{"formula": "YSc2ZrN4", "sg": "P2/m, monoclinic", "xc": "r2SCAN", "reflectivity at 450 nm [%]": 23, "reflectivity at 550 nm [%]": 12, "reflectivity at 633 nm [%]": 3, "reflectivity at 650 nm [%]": 2}
{"formula": "Y3Pt2Ga9", "sg": "Immm, orthorhombic", "xc": "r2SCAN", "reflectivity at 450 nm [%]": 56, "reflectivity at 550 nm [%]": 56, "reflectivity at 633 nm [%]": 57, "reflectivity at 650 nm [%]": 57}